First-principles data

CdTe (110) [F-43m]/InGaSb2 (100) [P-4m2] [zincblende (110)] / r²SCAN+rVV10 (remark: not checked against measurements) / VBO (CdTe relative to InGaSb2) -0.79 eV / CBO (CdTe relative to InGaSb2) 0.28 eV
paraelectric SbSI (Pnma) / optB88-vdW / C33 29.3 GPa / C44 18.7 GPa